Q: What does r2SCAN+D3(BJ) give for K₂NaSc₃Se₆ [Cm]?
A: The mean electronic relative permittivity is 5.899 and the long-wavelength refractive index (mean over directions) is 2.429.

Task: estimate the r2SCAN+rVV10 with HSE06 band edges result for a N substitutional on Se in CsTeSe₃ [P2₁/c] (Wyck. 4e, frac. coords [0.12, 0.6, 0.47]) (remark: further charges may be stable).
Answer: zero phonon line (electron capture at charge 0) 1.08 eV, relaxation energy (electron capture at charge 0) 0.50 eV, mean phonon energy (electron capture at charge 0) 26 meV, lower bound on the Huang Rhys factor (electron capture at charge 0) 19.5, classical barrier to nonradiative capture (electron capture at charge 0) 0.17 eV and emission peak if radiative (electron capture at charge 0) 0.58 eV

Task: estimate the r2SCAN+rVV10 result for C₂₄H₁₂I₄N₂ [P1̄].
Answer: electrons per atom (filled shells, I 5p) 4.8 and band centre from the valence band top (filled shells, I 5p) -2.08 eV

Task: estimate the r2SCAN+rVV10 result for a-Ge₅Sb₃₉Se₅₆ (remark: a learned potential made the glass).
Answer: density 5.15 g/cm³

Q: What does r2SCAN+rVV10 give for MgGeI₄ [C2/m]?
A: The hole mass (at 12° from c) is 0.62 m_e, the hole mass (along b) is 1.3 m_e and the hole mass (at 12° from the normal to the bc plane) is 1.3 m_e.

Task: estimate the r2SCAN with HSE06 band edges result for a Mg interstitial in ordered Mg₀.₂₅Zn₀.₇₅O [Cm] (under the most favorable growth conditions for the defect) (remark: further charges may be stable).
Answer: formation energy with Fermi level at valence band top (charge +2) -1.85 eV, formation energy with Fermi level at valence band top (charge +1) 1.00 eV and formation energy with Fermi level at valence band top (charge 0) 4.02 eV

Task: estimate the r²SCAN result for ZnSnGe₂O₆ [C2/c] (evaluated at temperature T = 300 K).
Answer: frequency below which heat is carried (50%) 73 cm-1 and frequency below which heat is carried (90%) 348 cm-1

Q: What does optPBE-vdW give for ordered Sr₀.₇₅Ca₀.₂₅Ag₂ [C2]?
A: The calculated band gap is 0.0 eV.

Q: What does r²SCAN give for Mn₇Co [Im3̄m]?
A: The formation energy is 0.0 eV/atom.

Q: What does r²SCAN give for ordered In₀.₂Ga₀.₄Al₀.₄N [Imm2]?
A: The lowest optical phonon at the zone centre (negative if imaginary) is 103.0 cm⁻¹, the mean lattice thermal conductivity at 300 K is 79.44 W/(m K) and the mean lattice thermal conductivity at 300 K with a single isotope of each element is 84.25 W/(m K).

Q: What does r2SCAN, against HSE06's band edges give for an interstitial K atom in MoPo₂O₇ [P2₁/c]?
A: The defect's donor level, below the conduction-band bottom is 0.88 eV and the defect's deepest level, from the nearer band edge is 0.88 eV.

Q: What does r2SCAN+rVV10 give for the cubic Sr₃BiN(110)/orthorhombic GdGaO₃(100) interface?
A: The work of separation is 1.03 J/m², the shortest distance across is 2.52 Å and the interface dipole is -0.86 eV.

Task: estimate the r²SCAN result for ZnSc₂GeO₆ [R3].
Answer: isochoric specific heat at 298 K 0.580 J/(g K)

Task: estimate the DFT-LDA result for CaSn2Bi2 [R-3m].
Answer: calculated band gap 0.0 eV

Q: What does DFT-LDA give for GaAl₄N₂P₃ [I4̄m2]?
A: The volume is 15 Å³/atom.

Q: What does HSE give for TiMo₅ [Cmmm] (at the lattice parameters of VMo₅)?
A: The lowest optical phonon at the zone centre (negative if imaginary) is 206.4 cm⁻¹.

Task: estimate the HSE result for the Cd 3d5/2 core level of CdAs2 [I4122].
Answer: binding energy from the valence band top 402.17 eV

Q: What does r²SCAN give for the ordered Mg₀.₈Cd₀.₂S (310) surface [I4/m]?
A: The surface ionization energy is 5.6 eV.

Q: What does HSE give for a Mo substitutional on W complexed with an interstitial H atom in 2H-tungsten diselenide?
A: The binding energy (positive if they attract) (Mo_W(0) + H_i(+1) → Mo_W–H_i(+1)) is 0.00 eV and the binding energy (positive if they attract) (Mo_W(0) + H_i(0) → Mo_W–H_i(0)) is 0.25 eV.

Task: estimate the r²SCAN result for Ti₄Al₂ON [P3̄m1].
Answer: formation energy -1.4 eV/atom

Q: What does r²SCAN give for Na₂MgSnTe₄ [P2/m]?
A: The lowest optical phonon at the zone centre (negative if imaginary) is 42.17 cm⁻¹.

Q: What does r²SCAN give for Hf₆Zn₆O [Fd3̄m]?
A: The field gradient Vzz (Hf) is -14.3 ×10²¹ V/m², the field gradient's asymmetry (Hf) is 0.27, the quadrupole coupling size (Hf) is 1166 MHz, the highest NQR line (Hf) is 248 MHz and the field gradient Vzz (O) is 0.00 ×10²¹ V/m².

Q: What does r²SCAN give for KHgBiBr₃Cl₃ [P1]?
A: The volume is 35 Å³/atom.

Task: estimate the r2SCAN+rVV10 result for Bi2Sb2S3 [R-3m] (at 300 K).
Answer: frequency below which heat is carried (50%) 44 cm-1 and frequency below which heat is carried (90%) 133 cm-1

Task: estimate the r2SCAN+SOC result for the MoAl (100) surface [P4/nmm] (slab thickness = 8.0 Å).
Answer: density of states within about 0.2 eV of the Fermi level 0.850 states/eV per atom

Task: estimate the r2SCAN with spin–orbit coupling result for K₂LuIO₆ [Fm3̄m].
Answer: valence split off energy 0.019 eV, valence spin splitting 0.00 meV, valence spin splitting coefficient α 0.00 eV Å, conduction spin splitting 0.00 meV and conduction spin splitting coefficient α 0.00 eV Å

Q: What does G0W0@r2SCAN give for Ca₃Al₂Ge₃O₁₂ [Ia3̄d]?
A: The calculated excess of the least direct gap over the band gap by G0W0, before the exciton is 0.00 eV.

Q: What does r²SCAN give for La₂Pd₅Zn₂ [P4/mmm]?
A: The interband ε2 (3 eV) is 12 and the interband ε2 (5 eV) is 7.9.

Q: What does r2SCAN with spin–orbit coupling give for Ni9Pt2Cu [P4/mmm]?
A: The spin magnetisation is 0.63 T.

Task: estimate the r²SCAN result for AgGeIrO₆ [C2/c].
Answer: field gradient Vzz (Ag) -9.84 ×10²¹ V/m², field gradient's asymmetry (Ag) 0.47, field gradient Vzz (Ge) -4.07 ×10²¹ V/m², field gradient's asymmetry (Ge) 0.43, quadrupole coupling size (Ge) 19.3 MHz and highest NQR line (Ge) 3.17 MHz

Task: estimate the HSE result for a B vacancy defect in AgBSe₂ [I4̄2d].
Answer: transition level above valence band (+1/0) 0.60 eV and transition level below conduction band (+1/0) 2.02 eV

Task: estimate the GGA-PBEsol result for a neutral Ga vacancy defect (4-fold site) in ordered LaPd₂Ga₁.₅Al₀.₅ [P4̄m2] (30-atom supercell, referenced to the pure elements).
Answer: formation energy 1.9 eV